Simulation summary

trigonal V2CrS4Se2 [P3m1] was studied in rev-vdW-DF2 (remark: doubtful: the moment doesn't fit the electron count, so bands are partly filled on this k-mesh), where its largest spin moment on one atom equals 0.749 μB.
BaAg2IrF8 [P2/m] (+3% biaxial strain in the (100) plane) was studied in HSE06, where its largest spin moment on one atom equals 0.808 μB.
Within TM, Sr2LuFeO6 [Fm-3m] (+1% biaxial strain in the (001) plane) (remark: not the ground state) is found to have a largest spin moment on one atom of 2.352 μB.
Within HSE06, cubic U3ReO12 [Im-3m] (biaxially strained by +2.25% in the (110) plane) is found to have a largest spin moment on one atom of 0.344 μB.
Within HSE06, LiPVO4F [P-1] (remark: doubtful: differences from other cells or methods may come from unequal k-meshes, smearings or other settings) is found to have a largest spin moment on one atom of 1.667 μB.
rhombohedral LiFeZr2O6 [R3] was studied in r²SCAN0, where its largest spin moment on one atom equals 4.308 μB.
Within r2SCAN, monoclinic MgMoF5 [C2/c] (remark: not the ground state) is found to have a largest spin moment on one atom of 1.950 μB.
orthorhombic Cd2FeHgTe4 [Pmm2] (uniaxial strain ε = +2.25% along [010]) was studied in HISS, where its largest spin moment on one atom equals 3.692 μB, its energy relative to the unstrained cell equals 2.429 meV/atom and its uniaxial stress, positive in tension equals 1.026 GPa.
Within r2SCAN, the (110) facet of monoclinic MgMnF4 [C2/c] (9.2 Å thick layer) is found to have a largest spin moment on one atom of 4.448 μB.
Within LDA, the (010) facet of monoclinic Rb2P2MnS6 [P2_1/c] (12.2 Å thick layer) is found to have a largest spin moment on one atom of 4.675 μB.
Within r2SCAN, trigonal CaInVF6 [P312] (uniaxial strain ε = -2.25% along [0001]) is found to have a largest spin moment on one atom of 1.650 μB.
tetragonal VZrTaO6 [P4_2nm] (lattice parameters set to VRuTaO6 values) was studied in HSE06, where its largest spin moment on one atom equals 1.582 μB.
Within HSE06, rutile vanadium dioxide [P4_2/mnm] is found to have a largest spin moment on one atom of 0.891 μB.
Within HSEsol, KTmO2 [R-3m] is found to have a largest spin moment on one atom of 1.943 μB.
Fe6Nb6SO23 [P1] was studied in LDA (remark: not the ground state), where its largest spin moment on one atom equals 3.839 μB.
cubic WNi7 [Fm-3m] (uniaxial strain ∥ [111]: +2.4%, transverse dimensions constant) was studied in r2SCAN (remark: doubtful), where its largest spin moment on one atom equals 0.891 μB.
tetragonal CsFeSb [P4/nmm] was studied in HSE06, where its largest spin moment on one atom equals 3.146 μB.
rhombohedral LiTbSe2 [R-3m] was studied in PBEsol+SOC, where its largest spin moment on one atom equals 5.695 μB and its largest orbital moment on one atom, in size equals 1.328 μB.
trigonal Rb2LiCrH6 [P-3m1] was studied in WC, where its largest spin moment on one atom equals 2.659 μB, its magnetocrystalline anisotropy (positive for an easy axis) equals -0.007 meV/atom, its magnetocrystalline anisotropy per volume (positive for an easy axis) equals -0.075 MJ/m³ and its orbital moment of the most magnetic element equals -0.025 μB.
triclinic C10H14FeN4O12 [P-1] (under 2 GPa) was studied in PBEsol+SOC, where its largest spin moment on one atom equals 3.665 μB and its largest orbital moment on one atom, in size equals 0.095 μB.
Within r²SCAN+D3(BJ), a 2D sheet of monoclinic V2Sn3S10 [C2/m] (thickness of 2 layers) is found to have a largest spin moment on one atom of 1.107 μB.
Substitutional Ba on the Rb site (Ba(Rb)) in cubic RbK2Bi [Fm-3m] (site fraction 1/8) was studied in TASK, where its largest spin moment on one atom equals 0.078 μB.